Calculated properties

At the r2SCAN meta-GGA level, LaAlTeO6 (P-31c) shows a 1D u_rms(La) at 298 K of 0.078 Å, a 1D u_rms(Al) at 298 K of 0.068 Å, a 1D u_rms(Te) at 298 K of 0.059 Å and a 1D u_rms(O) at 298 K of 0.082 Å.

At the r2SCAN+U level, Sr4CrMoO8 (C2/m) shows a 1D u_rms(Sr) at 298 K of 0.078 Å, a 1D u_rms(Cr) at 298 K of 0.056 Å, a 1D u_rms(Mo) at 298 K of 0.054 Å and a 1D u_rms(O) at 298 K of 0.086 Å.

At the r2SCAN+U level, Sr6YMn(BO3)6 (P-1) shows a 1D u_rms(Sr) at 298 K of 0.085 Å, a 1D u_rms(Y) at 298 K of 0.074 Å, a 1D u_rms(Mn) at 298 K of 0.069 Å, a 1D u_rms(B) at 298 K of 0.078 Å and a 1D u_rms(O) at 298 K of 0.093 Å.

At the r2SCAN meta-GGA level, tungsten digermanide (I4/mmm) shows a 1D u_rms(W) at 298 K of 0.052 Å and a 1D u_rms(Ge) at 298 K of 0.061 Å.

According to r2SCAN meta-GGA, orthorhombic Nd2TiO5 has a 1D u_rms(Nd) at 298 K of 0.067 Å, a 1D u_rms(Ti) at 298 K of 0.064 Å and a 1D u_rms(O) at 298 K of 0.082 Å.

According to r2SCAN meta-GGA, ScCoC2 (P4/nmm) has a 1D u_rms(Sc) at 298 K of 0.062 Å, a 1D u_rms(Co) at 298 K of 0.058 Å and a 1D u_rms(C) at 298 K of 0.066 Å.

According to r2SCAN meta-GGA, NTP (R-3c) has a 1D u_rms(Na) at 298 K of 0.141 Å, a 1D u_rms(Ti) at 298 K of 0.066 Å, a 1D u_rms(P) at 298 K of 0.067 Å and a 1D u_rms(O) at 298 K of 0.105 Å.

According to r2SCAN meta-GGA, LiSm2OsO6 (P21/c) has a 1D u_rms(Li) at 298 K of 0.122 Å, a 1D u_rms(Sm) at 298 K of 0.072 Å, a 1D u_rms(Os) at 298 K of 0.058 Å and a 1D u_rms(O) at 298 K of 0.081 Å.

According to r2SCAN meta-GGA, CaCd2 (Imma) has a 1D u_rms(Ca) at 298 K of 0.124 Å and a 1D u_rms(Cd) at 298 K of 0.126 Å.

At the r2SCAN+U level, La2Ni2O5 (P4_2/m) shows a 1D u_rms(La) at 298 K of 0.067 Å, a 1D u_rms(Ni) at 298 K of 0.063 Å and a 1D u_rms(O) at 298 K of 0.075 Å.

According to r2SCAN meta-GGA, lithium strontium hexafluoroaluminate (LiSAF) has a 1D u_rms(Li) at 298 K of 0.124 Å, a 1D u_rms(Sr) at 298 K of 0.098 Å, a 1D u_rms(Al) at 298 K of 0.091 Å and a 1D u_rms(F) at 298 K of 0.128 Å.

According to r2SCAN+rVV10, AsPO4 (Pnma) has a 1D u_rms(As) at 298 K of 0.094 Å, a 1D u_rms(P) at 298 K of 0.086 Å and a 1D u_rms(O) at 298 K of 0.108 Å.

At the r2SCAN meta-GGA level, half-Heusler TiCoAs shows a 1D u_rms(Ti) at 298 K of 0.060 Å, a 1D u_rms(Co) at 298 K of 0.059 Å and a 1D u_rms(As) at 298 K of 0.059 Å.

At the r2SCAN+U level, KMnPO3F3 (P2_1/c) shows a 1D u_rms(K) at 298 K of 0.134 Å, a 1D u_rms(Mn) at 298 K of 0.088 Å, a 1D u_rms(P) at 298 K of 0.087 Å, a 1D u_rms(O) at 298 K of 0.114 Å and a 1D u_rms(F) at 298 K of 0.123 Å.

At the r2SCAN meta-GGA level, praseodymium oxyselenide (P-3m1) shows a 1D u_rms(Pr) at 298 K of 0.068 Å, a 1D u_rms(O) at 298 K of 0.080 Å and a 1D u_rms(Se) at 298 K of 0.078 Å.

According to r2SCAN meta-GGA, Zr2RuPtSb2 (I-42d) has a 1D u_rms(Zr) at 298 K of 0.063 Å, a 1D u_rms(Ru) at 298 K of 0.061 Å, a 1D u_rms(Pt) at 298 K of 0.065 Å and a 1D u_rms(Sb) at 298 K of 0.064 Å.